Computed values

alpha-NdB3O6, absolute temperature 600 K by DFT (r2SCAN) -> lattice contribution to the thermal conductivity 3.6 W/m-K, isotopically pure lattice thermal conductivity 3.6 W/m-K, κ_L at 100 nm grain size 3.2 W/m-K, phonon thermal diffusivity 1.1 mm²/s, volumetric specific heat at constant volume 3.31 MJ/(m³ K), heat-capacity-weighted relative anharmonic linewidth (% of phonon frequency) 3.4
KNiAl2(PO4)3·2H2O (C2/c), at 300 K by r²SCAN+U -> κ_lat (c axis) 2.4 W/m-K
BaCaZnP2 (#36), absolute temperature 600 K by r²SCAN+rVV10 -> lattice contribution to the thermal conductivity 1.3 W/m-K, isotopically pure lattice thermal conductivity 1.3 W/m-K, κ_L at 100 nm grain size 1.1 W/m-K, phonon thermal diffusivity 0.87 mm²/s, volumetric specific heat at constant volume 1.54 MJ/(m³ K), heat-capacity-weighted relative anharmonic linewidth (% of phonon frequency) 4.0
Cu2MoSe4 (#121), absolute temperature 300 K by r²SCAN+rVV10 -> a-axis lattice thermal conductivity 6.7 W/m-K, κ_ph ∥ b 6.7 W/m-K, κ_lat (c axis) 1.4 W/m-K